r2SCAN predicts that the B 1s core level of MgB7 (space group Imma, orthorhombic) (reference: ZrB2, in space group 191) has a binding energy EB (E_VBM = 0) of 187.03 eV, a core-level binding energy shift of -0.87 eV, an initial-state core-level shift of -1.40 eV and a BE shift due to core-hole screening of 0.53 eV.
r2SCAN predicts that Ca3Ag2Ge3 (space group Cmcm) has an E_f of -0.55 eV per atom.
r2SCAN predicts that Cr13CoIr2 (space group P4/mmm, tetragonal) (remark: doubtful) has a C13 of 86.55 GPa, a C33 of 262.3 GPa, a C44 of 125.6 GPa, a largest local magnetic moment (spin contribution) of 2.688 Bohr magnetons, a νH of 0.198 and an aggregate compressional wave velocity VP of 5.713 km/s.
HSE06 predicts that Ca2OTe (space group P4/nmm) has a high-frequency dielectric constant of 4.98, a refr. index of 2.23, a refractive index anisotropy (Δn) of 0.107, an optical reflectivity at photon energies below Eg of 0.145 and an electronic polarisability of 12.5 Å³ per formula unit.
r2SCAN+rVV10 shifted to the HSE06 gap predicts that RaSrCl4 (space group P4/mmm) has a direct absorption edge (α = 1 μm⁻¹) of 6.56 eV, a calculated offset of the absorption onset above the band gap of 0.23 eV, a direct absorption edge (α = 10 μm⁻¹) of 7.58 eV, a direct contribution to the absorption coefficient at 589 nm of 0.00 per μm and an ideal solar cell efficiency for a 0.5 μm thick absorber with direct absorption only of 0.0 %.
r2SCAN+rVV10 with HSE06 band edges predicts that vanadium at the tungsten position in 2H-WSe2 (in the growth that favours it most) has an E_form at the VBM (q = +1) of 0.71 eV, an E_form at the VBM (q = 0) of 0.32 eV and an E_form at the VBM (q = -1) of 0.62 eV.
r2SCAN+rVV10 with dielectric-dependent hybrid r2SCAN band edges gives P-4m2 InGaP2(100) [zincblende (110)] on Fd-3m Si(110), fit 3 (remark: not checked against measurements) a VBO (InGaP2 relative to Si) of -0.26 eV and a CBO (InGaP2 relative to Si) of 0.52 eV.
r2SCAN with spin–orbit coupling predicts that electrons in hexagonal antiperovskite Ba3SbN (space group P63/mmc) (remark: The undoped crystal's own electrons and holes change the coefficient by 10 μV/K or more up to 10¹⁸ per cm³ at 900 K, and the second set's often at heavier doping and lower temperature too. Those values hang on the gap, and on giving electrons and holes the same relaxation time. r2SCAN usually makes a gap too narrow. HSE06 gives these bands a gap of 1.30 eV) has a (PF/τ)_max (600 K, abs(S) ≥ 100 μV/K) of 18 ×10¹⁰ W/(m K² s).
r2SCAN+rVV10 predicts that LiPaI4 (space group C2/m, monoclinic) has a minimum lithium–iodine bond distance d_min of 2.96 Å and a minimum protactinium–iodine bond distance d_min of 3.08 Å.
r2SCAN+rVV10 gives Pt(111) [Fm-3m] on Al4C3(0001) [R-3m] (remark: this method failed a lab check: work of separation) a work of separation W_sep of 2.21 J/m2.
r2SCAN predicts that Zr4C2Sb (space group Cmcm) has an unscreened free-carrier plasma energy ħω_p of 2.81 eV, a lowest of the three principal unscreened plasma energies of 2.22 eV, a lowest-energy plasmon of 18.18 eV, an opaque-surface solar absorptance α_sol of 50 %, a T_vis of a 10 nm film of 34 % and a width of the hyperbolic region of 0.00 eV.
r2SCAN gives LaNb2Ge2 (space group I4/mmm) an unsigned quadrupole coupling constant (QCC) of Nb of 22.3 MHz, a highest NQR transition frequency for Nb of 3.71 MHz, a Vzz at the Ge nucleus of 8.86 ×10²¹ V/m², an asymmetry parameter of the electric field gradient at Ge of 0.00, an unsigned quadrupole coupling constant (QCC) of Ge of 42.0 MHz and a highest NQR transition frequency for Ge of 7.00 MHz.
r2SCAN+U shifted to the HSE06 gap gives Fe3Ge2O8 (space group P2_1/c, monoclinic) a calculated offset of the absorption onset above the band gap of 0.14 eV, a direct absorption edge (α = 10 μm⁻¹) of 3.29 eV, a direct contribution to the absorption coefficient at 589 nm of 6.7 per μm and an ideal solar cell efficiency for a 0.5 μm thick absorber with direct absorption only of 13.9 %.
r2SCAN gives ZrPo(10-10) (space group P6_3/mmc, hexagonal) (6.5 Å film) a mean NN distance of 3.033 Å, a film thickness measured between the outermost atomic centers of 5.601 Å and a shortest interatomic distance d_min of 3.029 Å.
r2SCAN gives Fe6Ge2B (space group P-62m) a minimum iron–boron bond distance d_min of 2.11 Å and a minimum iron–germanium bond distance d_min of 2.45 Å.
r2SCAN+rVV10 gives a neutral antimony vacancy defect in RbYbSb (space group P4/nmm, tetragonal) (Sb-rich) an unrelaxed formation energy E_f of 4.35 eV and a change in net magnetic moment of 1 Bohr magnetons.
PBEsol+D3(BJ) predicts that Pb2ZnO3 (space group P-3m1, trigonal) has an E_f of -0.99 eV per atom.
r2SCAN gives Ba2Pt4InGe3 (space group P-4m2, tetragonal) a width of the hyperbolic region of 0.00 eV and a ⟨ε2^inter⟩ (800–2500 nm) of 37.
r2SCAN+rVV10 predicts that Na2ZnSiSe4 (space group P4/nbm, tetragonal) has a mass per unit volume of 4.25 g cm⁻³, a decomposition energy (negative if stable) of 48 meV/atom and a cohesive energy of the solid of 3.36 eV per atom.
r2SCAN+U+rVV10 gives WO3N2H4 (space group P3_221, trigonal) an effective mass of electrons in the (001) plane of 24 mₑ and a c-axis electron effective mass of 0.72 mₑ.
HSE06 with spin–orbit coupling predicts that electrons in Y2TiSnO7 (space group Imma, orthorhombic) has a Seebeck coefficient α for a doping density of 1e+18/cm³ at 900 K of -758 uV/K, a Seebeck coefficient α for a doping density of 1e+19/cm³ at 900 K of -560 uV/K, a Seebeck coefficient α for a doping density of 1e+20/cm³ at 900 K of -365 uV/K and a Seebeck coefficient α for a doping density of 1e+21/cm³ at 900 K of -188 uV/K.
PBE0 gives AlB2-type ScB2 (space group P6/mmm) a C33 of 413 GPa, a C44 of 197 GPa and a C66 of 238 GPa.
r2SCAN+U gives BaLaCoTaO6 (space group Cm) an energy above the ground-state hull of 30 meV/atom, a mass per unit volume of 7.67 g cm⁻³ and a formation energy with SOC of -3.084 eV per atom.
HSE06 with spin–orbit coupling predicts that holes in SrCaGa4O8 (space group Imm2, orthorhombic) has a Seebeck coefficient α for a doping density of 1e+18/cm³ at 300 K of 693 uV/K, a Seebeck coefficient α for a doping density of 1e+19/cm³ at 300 K of 495 uV/K, a Seebeck coefficient α for a doping density of 1e+20/cm³ at 300 K of 299 uV/K and a Seebeck coefficient α for a doping density of 1e+21/cm³ at 300 K of 121 uV/K.